DFT results

At the r2SCAN meta-GGA level, Ti4Mn5Al [P4/m, No. 83] shows a calculated density of 5.63 g/cm³, a cohesive energy per atom of 4.02 eV/atom and an electronic density of states at the Fermi level N(EF) of 0.88 per eV per atom.

At the r2SCAN meta-GGA level, CaAgSe2 [P1, No. 1] shows a calculated density of 5.19 g/cm³, a formation energy ΔEcp relative to the most competing phases of 40 meV atom⁻¹, a cohesive energy per atom of 3.68 eV/atom and an electronic density of states at the Fermi level N(EF) of 0.03 per eV per atom.

At the r2SCAN meta-GGA level, Co7H [R-3m, No. 166] shows a calculated density of 8.77 g/cm³, a cohesive energy per atom of 4.39 eV/atom and an electronic density of states at the Fermi level N(EF) of 0.59 per eV per atom.

According to r2SCAN meta-GGA, W5Ru3 [P4/mmm, No. 123] has a calculated density of 16.62 g/cm³, an average distance from each atom to its closest neighbor of 2.668 angstrom, a cell length a of 3.144 angstrom, a lattice parameter c of 12.35 angstrom and a mean first-shell distance ⟨R⟩ for the W site of 2.862 angstrom.

At the r2SCAN+rVV10 level, amorphous Sb47Se53 (remark: a learned potential made the glass) shows a mass density (ρ) of 5.34 g/cm³.

According to GGA-PBEsol, Na3RuF7 [Cm] has a calculated density of 3.292 g/cm³, an average distance from each atom to its closest neighbor of 1.992 angstrom, a cell length a of 7.770 angstrom, a unit cell dimension b of 7.566 angstrom, a lattice parameter c of 5.925 angstrom and a β (conventional cell) of 118.6 deg.

According to r2SCAN+U+rVV10, Co2Sb2O5 [P21/c, No. 14] has a calculated density of 6.16 g/cm³ and a formation energy ΔEcp relative to the most competing phases of 99 meV atom⁻¹.

According to r2SCAN+rVV10, ZnInAlS4 [P21/m, No. 11] has a calculated density of 3.74 g/cm³, a formation energy ΔEcp relative to the most competing phases of 20 meV atom⁻¹ and a cohesive energy per atom of 3.91 eV/atom.